Computed values

DFT (r2SCAN) gives intermetallic Mg<sub>6</sub>In<sub>5</sub>Ga (space group Cmmm) a plasma energy ħω_p of 8.74 eV, a r.m.s. Fermi speed of 13.3 ×10⁵ m/s, a bulk resistivity × electron mean free path of 9.06 ×10⁻¹⁶ Ω m², a minimum plasma energy ħω_p of 8.38 eV, a largest principal plasma frequency of 8.94 eV and a ρ<sub>0λ</sub> along the best axis of 8.76 ×10⁻¹⁶ Ω m².